Simulation summary

Task: estimate the DFT (r2SCAN) result for Ca6MnN5 in P63/mcm.
Answer: shear strain at the peak stress 35 % and ideal shear strength of the (001) planes along a 8.36 GPa